r2SCAN run on BaGa2SeSTe2 in No. 40 finished: volume of the conventional unit cell = 906.6 Å³, number of atoms in the cell = 28
PET-OMat-S (machine-learned potential) run on AuZnAs in No. 186 finished: volume of the conventional unit cell = 127.9 Å³, number of formula units Z = 2
PET-OMAD-S+D3(BJ) (machine-learned potential) run on CH3Cl in No. 36 finished: volume of the conventional unit cell = 214.6 Å³, number of formula units Z = 4
rigid-ion Morse (force field) run on SnSiGeO6 in No. 1 finished: volume of the conventional unit cell = 145.8 Å³, number of atoms in the cell = 9
PET-MAD-S 1.6 (machine-learned potential) run on BaPtGa3 in No. 107 finished: volume of the conventional unit cell = 218.7 Å³, number of atoms in the cell = 10
r2SCAN run on Ca5Pm7Tl2Sn2N4 in No. 10 finished: volume of the conventional unit cell (20 atoms) = 482.4 Å³
OFR2 run on NiCu3Ag2 in No. 164 finished: volume of the conventional unit cell = 78.71 Å³, number of atoms in the cell = 6
LDA run on caesium fluoride (CsF) in No. 216 finished: volume of the conventional unit cell (Z = 4) = 256.1 Å³, volume per atom = 32.01 Å³
HSE06 run on ZnBeSi2N4 in No. 7 finished: volume of the conventional unit cell (16 atoms) = 149.3 Å³
r2SCAN run on Cd4ZnSe4Te in No. 5 finished: volume of the conventional unit cell = 575.0 Å³, number of formula units Z = 2
WC run on HfAgZn2 in No. 225 finished: volume of the conventional unit cell = 257.4 Å³, number of atoms in the cell = 16
GFN1-xTB (tight binding) run on ZrTi5C4 in P3m1 finished: volume of the conventional unit cell = 125.3 Å³, number of formula units Z = 1
r2SCAN+U run on CsFeF3 in No. 140 finished: volume of the conventional unit cell (Z = 4) = 314.6 Å³
r2SCAN run on CaTmS2 in No. 227 finished: volume of the conventional unit cell (64 atoms) = 1353 Å³
LDA run on RbMgAgTe2 in Cmme finished: volume of the conventional unit cell (Z = 4) = 628.7 Å³
r2SCAN+rVV10 run on magnesium selenide (MgSe) in No. 63 finished: volume of the conventional unit cell (16 atoms) = 352.8 Å³
HSE06 run on Cs2KAsF6 in No. 225 finished: volume of the conventional unit cell (Z = 4) = 807.1 Å³
r2SCAN+D3(BJ)-ATM run on Y3ScO6 in No. 146 finished: volume of the conventional unit cell (hexagonal axes, 30 atoms) = 409.7 Å³, volume per atom = 13.66 Å³
PBEsol run on B5N4P in No. 44 finished: volume of the conventional unit cell = 138.1 Å³, number of atoms in the cell = 20
Stillinger-Weber (force field) run on Cd4S3Se in No. 8 finished: volume of the conventional unit cell = 408.4 Å³, number of formula units Z = 2
PBEsol run on Nb3B4 in Immm finished: volume of the conventional unit cell = 144.1 Å³, number of atoms in the cell = 14, volume per atom = 10.29 Å³
rVV10 run on molybdenum(VI) tetrachloride oxide (MoOCl4) in No. 79 finished: volume of the conventional unit cell (Z = 2) = 275.5 Å³
r2SCAN run on Sr2ScNbO6 in C2/m finished: volume of the conventional unit cell = 263.3 Å³, number of formula units Z = 2
GFN1-xTB (tight binding) run on IrRu3O8 in No. 65 finished: volume of the conventional unit cell = 258.9 Å³, number of formula units Z = 2